Simulation summary

At the r2SCAN + SOC level, electrons as charge carriers in In3SbS6 (P2_1/m) shows a Seebeck coefficient (1e+18 cm⁻³ doping, 600 K) of -648 μV K⁻¹, a Seebeck coefficient (1e+19 cm⁻³ doping, 600 K) of -450 μV K⁻¹, a Seebeck coefficient (1e+20 cm⁻³ doping, 600 K) of -256 μV K⁻¹ and a Seebeck coefficient (1e+21 cm⁻³ doping, 600 K) of -96 μV K⁻¹. At the HSE06 + SOC level, p-type carriers in Bi3ScO6 (P2_1/c) shows a Seebeck coefficient (1e+18 cm⁻³ doping, 600 K) of 734 μV K⁻¹, a Seebeck coefficient (1e+19 cm⁻³ doping, 600 K) of 536 μV K⁻¹, a Seebeck coefficient (1e+20 cm⁻³ doping, 600 K) of 340 μV K⁻¹ and a Seebeck coefficient (1e+21 cm⁻³ doping, 600 K) of 156 μV K⁻¹. At the r2SCAN + SOC level, holes in GaSiTe (R-3m) (remark: The undoped crystal's own electrons and holes change the coefficient by 10 μV/K or more up to 10¹⁸ per cm³ at 900 K, and the second set's often at heavier doping and lower temperature too. Those values hang on the gap, and on giving electrons and holes the same relaxation time. r2SCAN usually makes a gap too narrow. HSE06 gives these bands a gap of 1.08 eV) shows a Seebeck coefficient (1e+18 cm⁻³ doping, 600 K) of 453 μV K⁻¹, a Seebeck coefficient (1e+19 cm⁻³ doping, 600 K) of 262 μV K⁻¹ and a Seebeck coefficient (1e+20 cm⁻³ doping, 600 K) of 104 μV K⁻¹. At the HSE06 + SOC level, holes in Sr3Al2Ge4 (C2/m) shows a Seebeck coefficient (1e+18 cm⁻³ doping, 600 K) of -5 μV K⁻¹, a Seebeck coefficient (1e+19 cm⁻³ doping, 600 K) of 16 μV K⁻¹, a Seebeck coefficient (1e+20 cm⁻³ doping, 600 K) of 94 μV K⁻¹ and a Seebeck coefficient (1e+21 cm⁻³ doping, 600 K) of 54 μV K⁻¹.